Simulation summary

Sr3Zn2In9 in Immm was studied in r²SCAN, where its unit cell volume (Z = 2) equals 743.1 Å³. Within r2SCAN+rVV10, TiVTa2O8 in Imm2 is found to have a unit cell volume (Z = 2) of 266.1 Å³. Within r2SCAN+rVV10, La2PBr2 in P-3m1 is found to have a unit cell volume (5 atoms) of 157.2 Å³. Al2InPAs2 in I-4m2 was studied in LDA, where its unit cell volume (12 atoms) equals 276.2 Å³ and its volume per atom equals 23.02 Å³. Within GGA-PBEsol, C49 titanium disilicide in Cmcm is found to have a unit cell volume (Z = 4) of 166.9 Å³ and a volume per atom of 13.91 Å³. Within r2SCAN+D3(BJ)-ATM, ordered W0.75Mo0.25 in Cmmm is found to have a unit cell volume (16 atoms) of 252.0 Å³. Within GGA-PBEsol, SnKH in P21/m is found to have a unit cell volume of 158.0 Å³ and a number of formula units Z of 2. MgNaSb in P4/nmm was studied in r2SCAN+rVV10, where its unit cell volume (6 atoms) equals 162.3 Å³. NbHfC2 in I41/amd was studied in r²SCAN, where its unit cell volume equals 189.1 Å³, its number of formula units Z equals 4 and its volume per atom equals 11.82 Å³. SrCaSn4 in P2/m was studied in BEEF-vdW, where its unit cell volume (6 atoms) equals 199.7 Å³. CaMg3Ti4N8 in P1 was studied in PET-MAD-S 1.6 (machine-learned potential), where its unit cell volume (16 atoms) equals 206.9 Å³. VCrI6 in P-31m was studied in r2SCAN+rVV10, where its unit cell volume (8 atoms) equals 282.6 Å³. Au6PdBa2Si in R-3m was studied in SevenNet-l3i5 (machine-learned potential), where its unit cell volume (hexagonal axes, 30 atoms) equals 746.2 Å³. Mo3Ta2C2N3 in P3m1 was studied in MACE-MPA-0 (machine-learned potential), where its unit cell volume (10 atoms) equals 106.3 Å³ and its volume per atom equals 10.63 Å³. Ga4Al3InAs6Bi2 in Cm was studied in r²SCAN, where its unit cell volume equals 819.3 Å³ and its number of formula units Z equals 2. IrTiSi in P-62m was studied in GGA-PBEsol, where its unit cell volume (9 atoms) equals 128.5 Å³. Within r²SCAN, Zr8Cr7Si15 in C2 is found to have a unit cell volume (60 atoms) of 909.0 Å³. Within HSE, GaIn2Y6P3 in C2/m is found to have a unit cell volume (Z = 2) of 616.7 Å³ and a volume per atom of 25.69 Å³. VTiTa2C4 in P2/m was studied in PET-OMat-S (machine-learned potential), where its unit cell volume (Z = 1) equals 83.72 Å³. Within r²SCAN, Fe5Pd in Cmmm is found to have a unit cell volume (Z = 2) of 150.2 Å³ and a volume per atom of 12.52 Å³. Within HSEsol, Zn2Pt3La in P6/mmm is found to have a unit cell volume of 105.3 Å³ and a number of atoms in the cell of 6. Os3Mo in Pmmn was studied in MACE-MPA-0 (machine-learned potential), where its unit cell volume equals 118.1 Å³ and its number of formula units Z equals 2. MgHgGe2As4 in I-4 was studied in GGA-PBEsol, where its unit cell volume equals 398.3 Å³ and its number of formula units Z equals 2. CaKP in F-43m was studied in r²SCAN, where its unit cell volume equals 368.4 Å³ and its number of formula units Z equals 4. UPd2Al3 in P6/mmm was studied in GGA-PBEsol (remark: not the ground state), where its unit cell volume equals 102.4 Å³ and its number of atoms in the cell equals 6. Within r2SCAN+U, Fe3CuSr4O12 in Im-3m is found to have a unit cell volume of 452.4 Å³, a number of formula units Z of 2 and a volume per atom of 11.31 Å³. Nb3Sb2 in R-3m was studied in GGA-PBEsol, where its unit cell volume (hexagonal axes, 30 atoms) equals 623.7 Å³. Within r2SCAN+U, Ca2CuTeO6 in P-1 is found to have a unit cell volume of 237.2 Å³, a number of formula units Z of 2 and a volume per atom of 11.86 Å³. Y4In3GaAl8 in I4/mmm was studied in GGA-PBEsol, where its unit cell volume equals 639.0 Å³ and its number of atoms in the cell equals 32. Within r2SCANh, Cs3Bi2Cu3S6 in P21/c is found to have a unit cell volume (Z = 4) of 1528 Å³ and a volume per atom of 27.29 Å³. Mg3NSb in Pm-3m was studied in r²SCAN, where its unit cell volume (Z = 1) equals 81.76 Å³ and its volume per atom equals 16.35 Å³. Within rev-vdW-DF2, ordered Y2GeBr1.5Cl0.5 in Cm is found to have a unit cell volume of 563.8 Å³ and a number of atoms in the cell of 20.